Simulation summary

[Boltzmann equation in r2SCAN+U, with La's mass set to 88.9] La2NiTiO6 (No. 14), temperature: 300, grain: 50, mass of: La, mass: 88.9: mean phonon Γ/ω at 300 K (r2SCAN+U BTE, atomic mass of one species altered) = 2.73 %, fraction of κL due to wave-like tunneling at 300 K from the r2SCAN+U Boltzmann transport equation with one element's atomic mass altered = 11.12 %, relative contribution of four-phonon processes to the scattering of heat-carrying modes at 300 K, from the r²SCAN+U Boltzmann transport equation with the atomic mass of one element modified = 5.2 %, κ-weighted median phonon MFP at 300 K with mass substitution on one element (Boltzmann transport, r2SCAN with Hubbard U) = 50.8 nm